r2SCAN meta-GGA run on SrRhIn2Al2 (Pmma) finished: ħω_p = 3.59 eV, square root of the mean-square Fermi velocity = 7.06 ×10⁵ m/s, ρ·λ = 28.3 ×10⁻¹⁶ Ω m², ωp,min = 2.84 eV, maximum Drude plasma frequency = 4.46 eV, ρλ along the most favorable axis = 18.8 ×10⁻¹⁶ Ω m²
r2SCAN meta-GGA run on Hf3TiC2Sb2 (P3m1) finished: ħω_p = 4.81 eV, square root of the mean-square Fermi velocity = 5.52 ×10⁵ m/s, ρ·λ = 12.2 ×10⁻¹⁶ Ω m², ωp,min = 3.61 eV, maximum Drude plasma frequency = 5.32 eV, ρλ along the most favorable axis = 10.0 ×10⁻¹⁶ Ω m²
r2SCAN meta-GGA run on Rh5GeSi2 (Pbam) finished: ħω_p = 2.69 eV, square root of the mean-square Fermi velocity = 2.62 ×10⁵ m/s, ρ·λ = 19.6 ×10⁻¹⁶ Ω m², ωp,min = 2.12 eV, maximum Drude plasma frequency = 2.96 eV, ρλ along the most favorable axis = 16.4 ×10⁻¹⁶ Ω m²
r2SCAN meta-GGA run on Mg5Pd2 (P63/mmc) finished: ħω_p = 4.92 eV, square root of the mean-square Fermi velocity = 6.73 ×10⁵ m/s, ρ·λ = 14.7 ×10⁻¹⁶ Ω m², ωp,min = 4.36 eV, maximum Drude plasma frequency = 5.89 eV, ρλ along the most favorable axis = 11.1 ×10⁻¹⁶ Ω m²
r2SCAN meta-GGA run on Mg2Pd8Te (Immm) finished: ħω_p = 3.85 eV, square root of the mean-square Fermi velocity = 5.34 ×10⁵ m/s, ρ·λ = 18.5 ×10⁻¹⁶ Ω m², ωp,min = 3.62 eV, maximum Drude plasma frequency = 4.04 eV, ρλ along the most favorable axis = 16.9 ×10⁻¹⁶ Ω m²
r2SCAN meta-GGA run on RuPd3Al4 (P4/mmm) finished: ħω_p = 5.76 eV, square root of the mean-square Fermi velocity = 7.75 ×10⁵ m/s, ρ·λ = 11.9 ×10⁻¹⁶ Ω m², ωp,min = 4.71 eV, maximum Drude plasma frequency = 6.22 eV, ρλ along the most favorable axis = 10.3 ×10⁻¹⁶ Ω m²
r2SCAN meta-GGA run on Hf3InC2 MAX phase finished: ħω_p = 3.62 eV, square root of the mean-square Fermi velocity = 5.89 ×10⁵ m/s, ρ·λ = 23.4 ×10⁻¹⁶ Ω m², ωp,min = 1.48 eV, maximum Drude plasma frequency = 4.31 eV, ρλ along the most favorable axis = 16.8 ×10⁻¹⁶ Ω m²
r²SCAN+rVV10 run on AgCoTe4 (C2/m) finished: ħω_p = 3.02 eV, square root of the mean-square Fermi velocity = 5.42 ×10⁵ m/s, ρ·λ = 31.3 ×10⁻¹⁶ Ω m², ωp,min = 2.00 eV, maximum Drude plasma frequency = 3.47 eV, ρλ along the most favorable axis = 24.7 ×10⁻¹⁶ Ω m²
r2SCAN meta-GGA run on FePSe (Pmn21) finished: ħω_p = 1.31 eV, square root of the mean-square Fermi velocity = 3.24 ×10⁵ m/s, ρ·λ = 97.0 ×10⁻¹⁶ Ω m², ωp,min = 1.06 eV, maximum Drude plasma frequency = 1.45 eV, ρλ along the most favorable axis = 86.7 ×10⁻¹⁶ Ω m²
r2SCAN meta-GGA run on La2Ir4ZnSb3 (P-4m2) finished: ħω_p = 3.12 eV, square root of the mean-square Fermi velocity = 4.33 ×10⁵ m/s, ρ·λ = 23.3 ×10⁻¹⁶ Ω m², ωp,min = 2.10 eV, maximum Drude plasma frequency = 3.52 eV, ρλ along the most favorable axis = 18.4 ×10⁻¹⁶ Ω m²
r2SCAN meta-GGA run on Eu5Re2O12 (C2/m) finished: ħω_p = 0.34 eV, square root of the mean-square Fermi velocity = 0.27 ×10⁵ m/s, ρ·λ = 126 ×10⁻¹⁶ Ω m², ωp,min = 0.22 eV, maximum Drude plasma frequency = 0.44 eV, ρλ along the most favorable axis = 82.6 ×10⁻¹⁶ Ω m²
r²SCAN+rVV10 run on BiIn2SnTe4 (P2/m) finished: ħω_p = 3.76 eV, square root of the mean-square Fermi velocity = 6.78 ×10⁵ m/s, ρ·λ = 24.8 ×10⁻¹⁶ Ω m², ωp,min = 3.70 eV, maximum Drude plasma frequency = 3.84 eV, ρλ along the most favorable axis = 24.2 ×10⁻¹⁶ Ω m²
r2SCAN meta-GGA run on Ba8Ni2Au (C2/m) finished: ħω_p = 1.85 eV, square root of the mean-square Fermi velocity = 2.97 ×10⁵ m/s, ρ·λ = 45.5 ×10⁻¹⁶ Ω m², ωp,min = 1.61 eV, maximum Drude plasma frequency = 2.19 eV, ρλ along the most favorable axis = 33.8 ×10⁻¹⁶ Ω m²